{"formula": "NiTa", "sg": "Pm3̄m", "xc": "PBEsol", "unit cell volume (Z = 1) [Å³]": 28.09, "volume per atom [Å³]": 14.05}
{"formula": "LiGa2PSe2", "sg": "I-4m2", "xc": "r2SCAN", "cell volume [Å³]": 265.4, "number of formula units Z": 2, "volume per atom [Å³]": 22.12}
{"formula": "GeSi", "sg": "R-3m", "xc": "HSE06", "volume of the conventional unit cell (hexagonal axes) [Å³]": 256.8, "number of formula units Z": 6, "volume per atom [Å³]": 21.40}
{"formula": "Pb₂Ni₂Ca₁₃", "sg": "I4/mmm", "xc": "r2SCAN", "cell volume V (Z = 2) [Å³]": 1089}
{"formula": "FeMnTa₂", "sg": "P4/mmm", "xc": "PBEsol", "cell volume [Å³]": 55.35, "number of formula units Z": 1}
{"formula": "AcTe₃S", "sg": "P2₁/m", "xc": "r2SCAN+rVV10", "unit-cell volume [Å³]": 314.0, "number of atoms in the cell": 10, "volume per atom [Å³]": 31.40}
{"formula": "NaGeIO₆", "sg": "P312", "xc": "r2SCAN", "unit-cell volume [Å³]": 112.1, "number of atoms in the cell": 9}
{"formula": "Ni₂PdRuGe₂", "sg": "P4mm", "xc": "LDA", "unit-cell volume (6 atoms) [Å³]": 76.53}
{"formula": "BaSrRu2O6", "sg": "Imm2", "xc": "PET-OMat-S (machine-learned potential)", "unit cell volume [Å³]": 258.1, "number of formula units Z": 2}
{"formula": "alpha-Bi2Pd", "sg": "C2/m", "xc": "PBE", "unit cell volume (Z = 4) [Å³]": 312.9}
{"formula": "Be₂B₂O₅", "sg": "Imm2", "xc": "HSEsol", "volume of the conventional unit cell (Z = 2) [Å³]": 124.4}
{"formula": "rocksalt scandium monoarsenide", "sg": "Fm3̄m", "xc": "r2SCAN", "cell volume V [Å³]": 164.1, "number of atoms in the cell": 8}
{"formula": "ZrAg5", "sg": "P4/mmm", "xc": "LDA", "unit cell volume (Z = 1) [Å³]": 100.6}
{"formula": "ZnErCsTe₃", "sg": "Cmcm", "xc": "SCAN", "unit cell volume [Å³]": 862.3, "number of formula units Z": 4}
{"formula": "L10 PtCo", "sg": "P4/mmm", "xc": "LAK", "volume of the conventional unit cell (Z = 1) [Å³]": 28.05}
{"formula": "AuPtVSi₃", "sg": "Pmc2₁", "xc": "PBE", "cell volume V [Å³]": 178.6, "number of formula units Z": 2, "volume per atom [Å³]": 14.88}